Computed values

We ran r²SCAN on gallium incorporated on the tin sublattice (Ga_Sn) in tetragonal Rh3Sn in I4/mmm, tetragonal (1 of 8 replaced) and found that its lattice constant a is 3.982 Å, its lattice constant c is 7.567 Å, its mean distance from the doped site to its 12 nearest neighbours is 2.713 Å and its change in volume per atom is -1.071 %.
When tetragonal Ti5Ir in P4/mmm, tetragonal is calculated with HSE12+SOC (remark: doubtful: it includes the strain energy of another functional's geometry), the energy relative to the C2/m structure is 16.93 meV/atom.
We ran r²SCAN on hexagonal Zr6RhAl2 in P-62m, hexagonal and found that its shear modulus is 56.5 GPa, its Young's modulus is 145 GPa, its Poisson ratio is 0.28, its density is 6.27 g/cm³, its hydrostatic bulk modulus is 111 GPa and its universal anisotropy index is 0.01.
We ran r²SCAN on the (110) surface of L10 PdAg in P4/mmm and found that its surface energy is 1.38 J/m².